Crystal, Space group, Case, observed, Method, Remark, Result
BaB2C2, I4/mcm, start: HSE06, -, G0W0@HSE06, -, lowest direct HSE06+G0W0 bandgap 1.19 eV; difference between the lowest direct and fundamental band gaps (E_dir − E_g) from G₀W₀ on top of HSE06 0.51 eV
Na2PtH3, P42/mmc, -, -, anisotropic Eliashberg theory in PBEsol, -, superconducting transition temperature from anisotropic Eliashberg theory 0.4 K
LiMg(CN2)(N3), P2/m, -, -, r2SCAN+rVV10, -, volume per atom 10.6 Å^3/atom
Ti2O3, C2/c, -, "Ti2O3 (trigonal, R-3c): density 4.6 g/cm³", r2SCAN+U+rVV10, -, density ρ 4.49 g/cc
VO2, Im-3m, -, "VO2 (monoclinic, P21/c): density 4.65 g/cm³ (X-ray density)", r2SCAN+U, -, density ρ 1.70 g/cc; formation energy with respect to competing phases 142 meV/atom; electronic density of states at the Fermi level N(E_F) 0.27 per eV per atom
MoSiC2, R3m, -, -, r2SCAN+SOC, -, volume per atom 11.6 Å^3/atom
La2Pd4Ga3Al3, P6/mmm, -1% biaxial strain parallel to (10-10), -, DFT-PBEsol, -, c 8.393 Å; density ρ 7.701 g/cc; mean nearest-neighbour (NN) spacing 2.686 Å; shortest center-to-vertex distance in the Al coordination polyhedron 2.566 Å; longest Al bond length in the first coordination shell 2.728 Å; perpendicular strain ε_⊥ along the (10-10) normal 0.907 %
orthorhombic ZnGeN2, Pna21, -, band gap 3.4 eV (photoluminescence), r2SCANh, -, theoretical smallest valence-to-conduction band separation at the same k-point 3.13 eV; density ρ 6.12 g/cc; formation energy with respect to competing phases -231 meV/atom
Cs2BaF4, Cmmm, -, -, hybrid DFT (HSE06), -, theoretical smallest valence-to-conduction band separation at the same k-point 7.17 eV
Bi2Te3, R-3m, +1.5% biaxial strain in the (0001) plane, "unstrained Bi2Te3 (rhombohedral, R-3m): density 7.7 g/cm³ (293 K); unstrained Bi2Te3 (trigonal, R-3m): a = 4.38 Å", PBE+D3(BJ), -, lattice parameter along the a axis 4.450 Å; c 29.64 Å; density ρ 7.848 g/cc; mean nearest-neighbour (NN) spacing 3.115 Å; shortest center-to-vertex distance in the Bi coordination polyhedron 3.081 Å; longest Bi bond length in the first coordination shell 3.250 Å
Ca3PbH4, P4/mmm, -, -, DFT (r2SCAN), -, density ρ 4.00 g/cc; cohesive energy E_c 2.98 eV atom⁻¹; electronic density of states at the Fermi level N(E_F) 0.07 per eV per atom
K2CoO3, C2/m, -, -, hybrid DFT (HSE06), -, E_form -1.30 eV atom⁻¹
L12 TiRh3, -, -, -, DFT-PBEsol, doubtful, electron-phonon interaction constant lambda 0.390
WOsB4, P-6m2, -, -, DFT-PBE, -, volume per atom 9.3 Å^3/atom
TiVF6, P21/c, -, -, r2SCAN+U fit to orders, -, spin-wave bandwidth (total-energy mapping method) 19 meV; Curie–Weiss temperature Θ_CW from exchange parameters fitted to magnetic orderings 74 K; spin-wave stiffness D from energy mapping 93 meV Å²
LiScBr4, P2/c, -, -, rev-vdW-DF2, -, density ρ 3.89 g/cc; formation energy with respect to competing phases 30 meV/atom